First-principles data

## β-FeSe (P4/nmm)
revTPSS results
unit cell volume: 77.24 Å³
number of formula units Z: 2

## L12 PdCu3 (Pm-3m)
hybrid DFT (HSE06) results
unit cell volume (4 atoms): 51.19 Å³
volume per atom: 12.80 Å³

## In2Ga2SSe3 (Cm)
r2SCAN+D3(BJ) results
unit cell volume: 418.5 Å³
number of formula units Z: 2
volume per atom: 26.15 Å³

## BaSrPt2Ge6 (Amm2)
hybrid DFT (HSE06) results
unit cell volume (20 atoms): 420.5 Å³

## KScTi2O6 (C2/c)
DFT (PBEsol) results
unit cell volume: 626.7 Å³
number of atoms in the cell: 40

## Mg2GeSe4 (C2)
PET-OMat-S (machine-learned potential) results
unit cell volume (14 atoms): 377.6 Å³

## Cd4Cl3FAt4 (I-42m)
r2SCAN+D3(BJ) results
unit cell volume (Z = 2): 691.1 Å³

## PtNiAl3 (P3m1)
DFT (LDA) results
unit cell volume (5 atoms): 72.16 Å³

## Ga7P4As3 (R3m)
DFT (PBE) results
unit cell volume (hexagonal axes): 925.8 Å³
number of atoms in the cell: 42

## HfNb5Au2 (P-4m2)
PET-OMAD-S (machine-learned potential) results
unit cell volume (8 atoms): 141.5 Å³
volume per atom: 17.69 Å³

## CuAsSe2 (P-4m2)
PET-OMat-S (machine-learned potential) results
unit cell volume: 94.98 Å³
number of atoms in the cell: 4

## AuCuBr6 (R-3)
GAM results
unit cell volume (hexagonal axes): 722.8 Å³
number of formula units Z: 3

## CaMg2Ag2 (I4/mmm)
DFT (r2SCAN) results
unit cell volume (10 atoms): 232.6 Å³

## AuBi8Sb (C222)
DFT (PBE) results
unit cell volume: 647.4 Å³
number of formula units Z: 2

## HoFeB4 (Pbam)
DFT (r2SCAN) results
unit cell volume (24 atoms): 226.8 Å³
volume per atom: 9.450 Å³

## TiIrCoPt (F-43m)
DFT (r2SCAN) results
unit cell volume (16 atoms): 230.8 Å³

## Rb2TlScI6 (Fm-3m)
HSEsol results
unit cell volume: 1833 Å³
number of atoms in the cell: 40
volume per atom: 45.82 Å³

## LaB6 (Pm-3m)
hybrid DFT (HSE06) results
unit cell volume (7 atoms): 70.77 Å³

## Co6CuP4 (P-6m2)
DFT (r2SCAN) results
unit cell volume (11 atoms): 119.7 Å³

## MnCoCuAl (F-43m)
DFT (PBEsol) results
unit cell volume: 189.0 Å³
number of atoms in the cell: 16

## InAl4P3As2 (R3m)
PET-OMat-S (machine-learned potential) results
unit cell volume (hexagonal axes): 688.9 Å³
number of atoms in the cell: 30

## HfTiN2 (P-6m2)
MACE-MPA-0 (machine-learned potential) results
unit cell volume: 42.46 Å³
number of formula units Z: 1

## ZrNb3B8 (P6/mmm)
PET-OMat-S (machine-learned potential) results
unit cell volume (12 atoms): 114.9 Å³

## InAl2Bi3 (I-4m2)
DFT (PBEsol) results
unit cell volume (Z = 2): 406.7 Å³

## GdSbO4 (I4_1/a)
DFT (PBEsol) results
unit cell volume: 306.9 Å³
number of atoms in the cell: 24

## W2B (I4/mcm)
r2SCAN+rVV10 results
unit cell volume: 146.3 Å³
number of atoms in the cell: 12

## chalcopyrite InGaSb2
r2SCAN+SOC results
unit cell volume: 510.1 Å³
number of formula units Z: 4

## Hf2SnSTe3Se2 (P1)
rVV10 results
unit cell volume (Z = 1): 272.2 Å³

## Ni2Ga2Pb (P-3m1)
DFT (LDA) results
unit cell volume: 77.46 Å³
number of atoms in the cell: 5

## Cu5Al3 (P3m1)
HISS results
unit cell volume (Z = 1): 106.8 Å³
volume per atom: 13.35 Å³

## Mg2VN3 (Cmc2_1)
DFT (r2SCAN) results
unit cell volume: 287.8 Å³
number of atoms in the cell: 24
volume per atom: 11.99 Å³

## Ca3BN3 (P4/mmm)
DFT (PBE) results
unit cell volume (Z = 1): 104.6 Å³